{"compound": "infinite-layer CaCuO2", "method": "HSE06", "unit cell volume (4 atoms) [Å³]": 46.85, "volume per atom [Å³]": 11.71}
{"compound": "AlB5N6", "space_group": "P31m", "method": "PBEsol", "unit cell volume [Å³]": 78.62, "number of atoms in the cell": 12, "volume per atom [Å³]": 6.552}
{"compound": "GaMoTi2", "space_group": "P4/mmm", "method": "HSE06", "unit cell volume (Z = 1) [Å³]": 62.89}
{"compound": "C2CrU", "space_group": "Pnma", "method": "r2SCAN", "unit cell volume [Å³]": 187.5, "number of atoms in the cell": 16, "volume per atom [Å³]": 11.72}
{"compound": "B1 magnesia", "method": "r2SCAN", "unit cell volume (Z = 4) [Å³]": 74.32, "volume per atom [Å³]": 9.290}
{"compound": "K2VCoAs2", "space_group": "P-4m2", "method": "r2SCAN", "unit cell volume [Å³]": 174.1, "number of atoms in the cell": 6}
{"compound": "BaCoCuP2", "space_group": "I-4m2", "method": "SevenNet-l3i5 (machine-learned potential)", "unit cell volume (10 atoms) [Å³]": 185.8}
{"compound": "Ge3V5", "space_group": "I4/mcm", "method": "r2SCAN+rVV10", "unit cell volume [Å³]": 438.4, "number of atoms in the cell": 32}
{"compound": "Cs3NiO2", "space_group": "P42/mnm", "method": "r2SCAN", "unit cell volume [Å³]": 333.0, "number of atoms in the cell": 12}
{"compound": "ordered Ga0.25Al0.75P0.5Sb0.5", "space_group": "R3m", "method": "PBEsol", "unit cell volume (hexagonal axes) [Å³]": 588.6, "number of atoms in the cell": 24, "volume per atom [Å³]": 24.53}
{"compound": "ordered AgI0.5Br0.5", "space_group": "Imm2", "method": "PBE", "unit cell volume (32 atoms) [Å³]": 866.5, "volume per atom [Å³]": 27.08}
{"compound": "O4TiV", "space_group": "P-421m", "method": "PBEsol", "unit cell volume [Å³]": 120.1, "number of formula units Z": 2}